Compound  Space group  Theory  Effective LO phonon energy ħω_LO [meV]
Hg2Mo2O7  P-1  r²SCAN  50
Al₂GeSe  I4̄2d  r²SCAN  39